We ran DFT (r2SCAN) on RhNiAs (space group #129) and found that its volume of the unit cell (6 atoms) is 78.50 Å³ and its volume per atom is 13.08 Å³.
When Ta2Ir5RuSi4 (space group #139) is calculated with MACE-MPA-0 (machine-learned potential), the volume of the unit cell (24 atoms) is 334.1 Å³.